Computed values

compound  symmetry  system  method  remark  enthalpy of formation [eV/atom]  expt.
FeAlCrO4  Imma, #74  -  r2SCAN meta-GGA  -  -2.5  -
Nb5Ge3C  P63/mcm  -  r2SCAN meta-GGA  -  -0.6  -
Lu2MgS4  Pnma, #62  -  HSE06 hybrid DFT  -  -2.0  -
NaFeBi2O6  R3  -  DFT (PBEsol)  -  -1.2  -
InAu2Bi  Pmmn, #59  -  SevenNet-0 (machine-learned potential)  doubtful: it relaxed to a cell whose proportions differ from the given one's by over 8%  -0.1  -
KCuAuBr6  P1, #1  -  r2SCAN+U+rVV10  -  -0.6  -
AuGa2AlAs4  I-42m, #121  -  DFT (PBEsol)  -  -0.1  -
Mo3C2H  P-62m, #189  -  r2SCAN meta-GGA  -  0.2  -
Ca3Ni7SiGe  R-3m, #166  R-3m order with 100% unlike pairs  r2SCAN meta-GGA  -  -0.3  -
C14 Laves phase HoTc2  -  -  r2SCAN meta-GGA  -  -0.2  -
Sr11GaSb9  Iba2  -  r2SCAN+rVV10  -  -1.2  -
YbYGe2O7  C2, #5  -  r2SCAN meta-GGA  -  -2.7  -
ordered Mg0.5Cd0.5Se  P-4m2, #115  -  r2SCAN meta-GGA  -  -1.1  -
SrAuAl3  I4mm, #107  -  r2SCAN meta-GGA  -  -0.5  -
Cu2SeO6  C2/m, #12  -  r2SCAN+rVV10  -  -0.6  -
C19H14FNO2  P-1, #2  -  r2SCAN+rVV10  -  -0.1  -
CaCoOsO6  P312, #149  -  r2SCAN+U  -  -1.7  -
YZn2In  Pmma, #51  -  r2SCAN meta-GGA  -  -0.4  -
cubic SrTiO3  Pm-3m, #221  -  r2SCAN meta-GGA  -  -3.5  formation enthalpy = -3.46 eV/atom
Cs3Au2I  P4/mmm, #123  -  DFT-LDA  -  -0.8  -
MnRhGeO6  P4_2nm, #102  -  r2SCAN+U  -  -1.6  -
ScRh2Sb  P4/mmm, #123  -  r2SCAN meta-GGA  -  -0.8  -
La3TiO  Pm-3m, #221  -  r2SCAN+rVV10  -  -1.1  -
NaSnN  P63mc  -  r2SCAN meta-GGA  -  -0.2  -
In2AlGaS4  P1  -  DFT (PBEsol)  -  -0.7  -
RbYbP4O12  P2_1/c, #14  -  r2SCAN meta-GGA  -  -2.6  -
TiNbO4  C2/m, #12  -  r2SCAN+U  -  -3.1  -
LaCu2SnN  Cmcm, #63  -  r2SCAN meta-GGA  -  -0.5  -
CaCuGa4  Cmcm  -  r2SCAN meta-GGA  -  -0.3  -
RbSc5Te8  C2/m, #12  -  HSE06 hybrid DFT  -  -1.5  -
TaNbCo  P4/nbm  2 + 2 superlattice  PET-OMat-S (machine-learned potential)  -  -0.2  -
Cu2RuO4  P-1, #2  -  r2SCAN meta-GGA  -  -0.9  -